formula, space group, system, functional, remark, result
B2AsN, "P-4m2, #115", +1% biaxial strain parallel to (001), rev-vdW-DF2, -, frequency of the lowest Γ-point optical mode (negative values denote imaginary frequencies) 309.5 1/cm
Ta5Mo4Mn, P4/mmm, -, PBEsol+SOC, -, temperature coefficient of resistivity at 300 K 0.37 % per K; electrical resistivity at 77 K 0.69 μΩ cm; resistivity of a 8 nm nanowire along the most favorable of the three axes at 300 K 14 μΩ cm; current-weighted MFP at 300 K 16 nm; Drude scattering time τ at 300 K 20 fs; electronic part of the thermal conductivity at 300 K derived from the electrical resistivity via the W–F law 130 W/m-K
Mn2TeS6, "C2/m, #12", -, r2SCAN+rVV10, -, DOS-weighted average of E − E_VBM over occupied S 3p states -3.44 eV
CaRuPF, P4/nmm, -, r²SCAN, -, atomic volume 15.8 Å³ per atom
C28H24N6, P-1, -, r2SCAN+rVV10, -, hole effective mass at 12° from the b axis 6.0 m0; effective mass of holes at 17° to the a-axis 8.1 m0; effective mass of holes at 20° to the ab-plane normal 19 m0
TaO2(100) (P4_2/mnm)/WSe2(0001) (P6_3/mmc) interface, -, -, r2SCAN+rVV10, this method failed a lab check: work of separation, work of separation per unit area 0.296 J/m^2
ScMo2O7F, P2/c, -, r²SCAN, -, electron Fröhlich coupling constant 3.01; binding energy of the electron polaron 236 meV; average LO phonon energy 76 meV
OsTlOCl4, -, sheet, r²SCAN, -, work function Φ 6.70 eV